Computed values

Within HSE06, rhombohedral Zn3Pb2S5 (R3m, no. 160) (P = 1.5 GPa) is found to have a calculated direct gap Eg,dir of 1.756 eV.